r2SCAN+rVV10 gives α-magnesium chloride (R-3m, No. 166) a volume of the unit cell (hexagonal axes, 9 atoms) of 197.7 Å³ and a volume per atom of 21.97 Å³.
r2SCAN+rVV10 predicts that the yttrium aluminum carbide Y$_{5}$Al$_{3}$C$_{4}$ (P4/mbm, No. 127) has a unit cell volume (Z = 2) of 415.0 Å³.
PET-OMat-S (machine-learned potential) gives CoPd2 (I4/mmm) a volume of the conventional unit cell (Z = 2) of 83.85 Å³.
PET-OMat-S (machine-learned potential) gives TaGe2 (P6222) a unit-cell volume of 148.2 Å³ and a number of atoms in the cell of 9.
MS0 predicts that c-titanium disulfide has a unit cell volume (Z = 16) of 969.0 Å³ and a volume per atom of 20.19 Å³.
r2SCAN+rVV10 gives Cu$_{2}$PSe$_{4}$F (C2/m, No. 12) a unit cell volume of 1406 Å³ and a number of atoms in the cell of 64.
r2SCAN+rVV10 predicts that TaFe2As3 (Pmn21) has a cell volume V (72 atoms) of 1083 Å³.
DFT-r2SCAN gives the sodium praseodymium chromium oxide NaPrCr$_{2}$O$_{8}$ (I-4m2, No. 119) a unit cell volume of 342.5 Å³ and a number of formula units Z of 2.